First-principles data

At the DFT-r2SCAN level, Al24VB7N32 in P1 shows a unit cell volume of 619.5 Å³ and a number of formula units Z of 1.

According to DFT-r2SCAN, PdZnSb2 in P-3m1 has a conventional cell volume of 86.21 Å³, a number of formula units Z of 1 and a volume per atom of 21.55 Å³.

At the r2SCAN+rVV10+SOC level, HfTe in P-6m2 shows a volume of the unit cell of 46.25 Å³, a number of formula units Z of 1 and a volume per atom of 23.12 Å³.

According to r2SCAN+rVV10, KNa2PS4 in I-42m has a volume of the conventional unit cell (Z = 2) of 389.9 Å³.

According to MACE-MPA-0 (machine-learned potential), KScZr2O6 in Amm2 has a unit cell volume (Z = 2) of 295.2 Å³.

According to SCAN, L12 VPt3 has a conventional cell volume of 57.27 Å³, a number of formula units Z of 1 and a volume per atom of 14.32 Å³.

According to DFT-r2SCAN, LuPt2Si2 in I4/mmm has a unit-cell volume of 167.2 Å³ and a number of formula units Z of 2.

According to TPSS, SrMgIn2 in Fm-3m has a unit cell volume (Z = 4) of 438.8 Å³.

At the DFT-r2SCAN level, AuAgCl5 in C2/m (remark: doubtful: the cells may differ in a second way, such as a distortion that only some of them made, so their differences needn't come from the stated change) shows a cell volume V (Z = 2) of 397.0 Å³ and a volume per atom of 28.36 Å³.

At the DFT-r2SCAN level, HfPd6In in P4/mmm shows a volume of the conventional unit cell (8 atoms) of 127.2 Å³.

At the DFT-r2SCAN level, Hf2Al in Amm2 shows a conventional cell volume (12 atoms) of 242.7 Å³.

According to TPSS, CdBe4SSe4 in R3m has a unit cell volume (hexagonal axes, 30 atoms) of 565.9 Å³.